- Ag3 V1 [Pm-3m, no. 221]: MACE-MPA-0 (machine-learned potential) unit cell volume (Z = 1) 70.68 Å³
- Hf1 Ir1 Mn1 Rh1 [P-42m, no. 111]: r²SCAN cell volume V (Z = 4) 251.9 Å³
- Cs1 K3 S2 [Fmmm, no. 69]: MACE-MPA-0 (machine-learned potential) unit-cell volume 1826 Å³, number of formula units Z 8, volume per atom 38.05 Å³
- Si1 Sn1 [Pmma, no. 51]: GFN1-xTB (tight binding) volume of the unit cell 107.6 Å³, number of formula units Z 2, volume per atom 26.90 Å³
- Cs1 S1 Se1 Y1 [R3m, no. 160]: GGA-PBEsol unit cell volume (hexagonal axes, Z = 3) 355.9 Å³
- InGe2NbO8 [I-4m2]: r²SCAN unit cell volume (24 atoms) 274.3 Å³
- Ti3Zn2Al [Cmmm]: MACE-MPA-0 (machine-learned potential) volume of the unit cell 189.0 Å³, number of formula units Z 2, volume per atom 15.75 Å³
- Al1 Ga3 In2 Sb6 [P3m1, no. 156]: r²SCAN unit cell volume 373.0 Å³, number of atoms in the cell 12
- Cr1 Na2 O4 Sc1 [P2/m, no. 10]: MACE-MPA-0 (machine-learned potential) unit cell volume 91.70 Å³, number of atoms in the cell 8
- Pb1 Sr1 Tl2 [P4/mmm, no. 123]: GGA-PBEsol cell volume V 117.5 Å³, number of formula units Z 1
- NbSe3 [P21/m]: GGA-PBEsol unit cell volume (Z = 6) 509.0 Å³, volume per atom 21.21 Å³
- chernovite-(Y) (YAsO4): PET-OMAD-S (machine-learned potential) unit-cell volume (Z = 4) 316.8 Å³
- N4 Nb1 Zr3 [Pm-3m, no. 221]: r²SCAN unit cell volume 93.60 Å³, number of atoms in the cell 8
- Pd1 Si2 [Pa-3, no. 205]: r²SCAN cell volume (Z = 4) 203.5 Å³, volume per atom 16.96 Å³
- Ba2 Bi1 O11 V3 [P2_1/c, no. 14]: r²SCAN cell volume V (Z = 4) 1053 Å³
- C32H28Br2N8O2 [P-1]: r2SCAN+rVV10 unit cell volume 755.3 Å³, number of formula units Z 1
- La1 Ni1 O2 [P4/mmm, no. 123]: PBEsol, at 300 K with vibrations, on the crystal relaxed again in that unit cell volume (4 atoms) 51.48 Å³
- Na2TaNbO6 [Pmm2]: MACE-MPA-0 (machine-learned potential) volume of the conventional unit cell 129.0 Å³, number of formula units Z 1, volume per atom 12.90 Å³
- Cr4 W1 [I4/m, no. 87]: GGA-PBEsol conventional cell volume 121.7 Å³, number of atoms in the cell 10
- La2AlRhO6 [Pmc21]: r²SCAN unit-cell volume (40 atoms) 468.4 Å³, volume per atom 11.71 Å³
- Hg6 S1 Se5 [Cm, no. 8]: GGA-PBE unit cell volume (Z = 2) 724.1 Å³, volume per atom 30.17 Å³
- Ge1 Pd3 Si2 Ti3 [P-62m, no. 189]: GGA-PBEsol unit-cell volume (Z = 1) 133.6 Å³
- Cs1 Ga1 Te2 [I4/mcm, no. 140]: r2SCAN+rVV10 unit-cell volume 583.2 Å³, number of formula units Z 4
- ScH3 [R-3c]: r²SCAN cell volume (hexagonal axes) 274.3 Å³, number of formula units Z 6
- Cd3 Mg1 S2 Se2 [R-3m, no. 166]: SOGGA cell volume (hexagonal axes) 486.0 Å³, number of formula units Z 3, volume per atom 20.25 Å³
- Co5 Ni3 [Cmmm, no. 65]: r²SCAN volume of the conventional unit cell (16 atoms) 170.1 Å³
- Ag1 H1 [P6_3mc, no. 186]: GGA-PBE unit cell volume (4 atoms) 46.38 Å³
- O3 Pt1 Ra1 [P6_3mc, no. 186]: r²SCAN cell volume 164.0 Å³, number of atoms in the cell 10
- Al2 Cd1 Te4 [P-42m, no. 111]: LDA volume of the conventional unit cell 214.4 Å³, number of atoms in the cell 7
- Fe8 Ge1 Si3 Zr2 [Amm2, no. 38]: GGA-PBEsol unit cell volume (28 atoms) 347.7 Å³
- Co1 Mg14 O16 V1 [P4/mmm, no. 123]: r2SCAN+U cell volume (32 atoms) 300.2 Å³, volume per atom 9.380 Å³
- Ga2 Ti1 Zn1 [P4/mmm, no. 123]: GGA-PBEsol volume of the conventional unit cell (Z = 1) 58.41 Å³